With DFT-PBEsol, we obtain for CoCu4Al7 in Cmm2 a cell volume V (Z = 2) of 332.5 Å³ and a volume per atom of 13.86 Å³. With PET-MAD-S 1.6 (machine-learned potential), we obtain for β-LiSn a volume of the unit cell (24 atoms) of 505.1 Å³.